Computed values

Task: estimate the r2SCAN+rVV10 result for monoclinic ordered SrTe0.5Se0.25S0.25 (space group P2/m, No. 10).
Answer: mean Bader charge (Sr) 1.50 e, mean Bader charge (Te) -1.46 e, mean Bader charge (Se) -1.51 e and mean Bader charge (S) -1.55 e

Task: estimate the r2SCAN+rVV10 result for monoclinic In5Ga2Bi5 (space group C2/m, No. 12).
Answer: mean Bader charge (In) 0.18 e, mean Bader charge (Ga) 0.05 e and mean Bader charge (Bi) -0.20 e

Q: What does r2SCAN+rVV10 give for monoclinic Tl12PoS5 (space group C2/m, No. 12)?
A: The mean Bader charge (Tl) is 0.45 e, the mean Bader charge (Po) is -0.57 e and the mean Bader charge (S) is -0.97 e.

Task: estimate the r²SCAN result for tetragonal Mn2Co2NiRhAl2 (space group P-4m2, No. 115).
Answer: mean Bader charge (Mn) 0.57 e, mean Bader charge (Co) -0.87 e, mean Bader charge (Ni) -1.22 e, mean Bader charge (Rh) -1.93 e and mean Bader charge (Al) 1.87 e

Q: What does r²SCAN give for tetragonal MgTaPd2 (space group P4/mmm, No. 123)?
A: The mean Bader charge (Mg) is 1.56 e, the mean Bader charge (Ta) is 1.04 e and the mean Bader charge (Pd) is -1.30 e.

Q: What does r²SCAN give for KNaPbF6 (space group P-31c)?
A: The mean Bader charge (K) is 0.92 e, the mean Bader charge (Na) is 0.91 e, the mean Bader charge (Pb) is 2.49 e and the mean Bader charge (F) is -0.72 e.

Q: What does r2SCAN+rVV10 give for monoclinic Rb3Sr2PaSe6 (space group C2/m, No. 12)?
A: The mean Bader charge (Rb) is 0.79 e, the mean Bader charge (Sr) is 1.50 e, the mean Bader charge (Pa) is 2.21 e and the mean Bader charge (Se) is -1.27 e.

Task: estimate the r²SCAN result for orthorhombic Mn3Co4Ge6 (space group Cmm2, No. 35).
Answer: mean Bader charge (Mn) 0.53 e, mean Bader charge (Co) -0.15 e and mean Bader charge (Ge) -0.17 e